DFT results

At the HSE06 + spin-orbit coupling level, p-type transport in kesterite ZnCu₂GeTe₄ shows a thermopower at 900 K for a doping level of 1e+18 cm⁻³ of 10 μV/K, a thermopower at 900 K for a doping level of 1e+19 cm⁻³ of 230 μV/K, a thermopower at 900 K for a doping level of 1e+20 cm⁻³ of 198 μV/K and a thermopower at 900 K for a doping level of 1e+21 cm⁻³ of 82 μV/K.

According to r2SCAN shifted to the HSE06 gap, ZnLi₄SeO₆ (C2) has a threshold energy for direct absorption of 1 per micrometer of 5.03 eV, a calculated absorption onset energy minus bandgap of 0.83 eV, a threshold energy for direct absorption of 10 per micrometer of 5.45 eV, a direct-transition absorption coefficient α(589 nm) of 0.00 per μm and a limiting efficiency of a 0.5-micrometre-thick solar cell based on the direct absorption spectrum of 0.0 %.

According to r2SCAN+rVV10, ScSiSe₃ (R3̄) has a G-modulus of 20 GPa and a Young's modulus of elasticity of 51 GPa.

According to r²SCAN, CuRhTa (Imm2) has a dNN(Rh–Cu) of 2.67 Å and a dNN(Ta–Rh) of 2.69 Å.

At the r²SCAN level, Zn₃Y₂Ca₂ (R3̄m) shows an incompressibility of 38 GPa.

At the r2SCAN+rVV10 level, Tl3SmSb2Se6 (C2/m) shows an antimony 5p occupation number per atom of 2.4, a selenium 4p occupation number per atom of 4.5 and a selenium 4p band centre (filled states only, valence band top at zero) of -2.41 eV.

At the r2SCAN + spin-orbit coupling level, MoBa₂O₅ (P1) shows a valence-band spin splitting of 1 meV and a conduction-band spin splitting Δc of 0.00 meV.

At the r²SCAN level, Zn₂Mg₄ScY (P4̄m2) shows an unscreened free-carrier plasma energy ħω_p of 4.66 eV, a minimum unscreened ħω_p over polarizations of 4.54 eV, an energy of the lowest plasmon mode of 11.88 eV, a plasmonic figure of merit −ε′/ε″ at 633 nm of 0.09, a solar absorptivity of the opaque material of 42 % and a visible transmittance T_vis at a film thickness of 10 nm of 25 %.

At the r²SCAN level, Ga₃Pt₄CrSr₂ (P4̄m2) shows an EFG tensor eigenvalue Vzz for Sr of 2.14 ×10²¹ V/m², a ηQ(Sr) of 0.50, a Sr quadrupolar coupling magnitude of 15.8 MHz, a position of the highest-frequency peak in the strontium NQR spectrum of 2.57 MHz, an EFG tensor eigenvalue Vzz for Cr of 0.21 ×10²¹ V/m² and a ηQ(Cr) of 0.00.

According to r2SCAN+rVV10 and r2SCAN, C₆H₆CaCl₂N₂O (Pc) has an elastic constant C44 of 10.6 GPa, an elastic constant C55 of 4.0 GPa, an elastic constant C66 of 3.6 GPa, an elastic constant C15 of -0.2 GPa, an elastic constant C25 of -1.9 GPa and an elastic constant C35 of -3.0 GPa.

At the r²SCAN level, Mo₃Ta₄ (I4/mmm) shows a dNN(Ta–Mo) of 2.76 Å.

According to r2SCAN+rVV10, the rutile-structured SnO₂(110)/Pt₃Sn(111) interface (remark: this method failed a lab check: a work of adhesion's change between two substrates) has a reversible work per unit area to separate the interface into two free surfaces of 1.39 J m-2, a W_adh (upper limit 2 × metal surface energy) of 1.39 J m-2 and an angle of contact of 101 deg.

According to HSE, Si substituting for Ti in amorphous Sr₀.₂Ti₀.₂O₀.₆ (arithmetic mean over sites) (remark: this method failed its lab check; a learned potential made the glass) has a donor level (+/0) above Ev of 0.92 eV and a donor level (+/0) below Ec of 3.89 eV.

At the r2SCAN+rVV10 level, La₃As₄ (Cm) shows a net magnetic moment μ of 0.00 Bohr magnetons per atom.

According to r²SCAN, Ga₂Pt₃Yb (P6/mmm) has a reflectance at 450 nm of 66 %, a reflectance at 550 nm of 61 %, a reflectance at 633 nm of 63 % and a reflectance at 650 nm of 64 %.

According to r2SCAN+rVV10, ScYSe₃ (C2) has an E(VB) − E(VB−1) of 0.10 eV.